Formula; Space group; Method; Optical transmission window width above the lowest-energy plasmon [eV]; Energy width of the hyperbolic regime [eV]; Metric chroma (C*); L*; Color coordinate a*; b* color value (+ yellow, − blue)
B1 ZrN; -; r2SCAN; 0.32; 0.00; 9; 97; -2; 9
tetragonal BaSrF; P4/nmm; r2SCAN; 0.11; 0.00; 14; 68; 12; -6
hexagonal Rb3O; P63/mcm; r2SCAN; 0.16; 0.00; 28; 42; 3; 28